AgAu3In (P-1) by PET-OMat-S (machine-learned potential) => Voigt–Reuss–Hill shear modulus 19.24 GPa, E_VRH 53.76 GPa, ν_VRH 0.397, longitudinal sound velocity v_l (polycrystalline) 2.888 km/s, transverse sound velocity v_t of the polycrystalline aggregate 1.193 km/s, elastic Debye temperature θ_D 148.1 K
InB5P3As3 (Cm) by SevenNet-0 (machine-learned potential) => Voigt–Reuss–Hill shear modulus 34.49 GPa, E_VRH 94.21 GPa, ν_VRH 0.366, theoretical Vickers hardness (H_v, empirical model) 5.208 GPa, longitudinal sound velocity v_l (polycrystalline) 5.920 km/s, transverse sound velocity v_t of the polycrystalline aggregate 2.723 km/s